At the r²SCAN level, Y2ZnB2 in Cmmm, no. 65 shows an ε_1 at 633 nm of 5.1 and an imaginary permittivity ε″ at 633 nm of 12.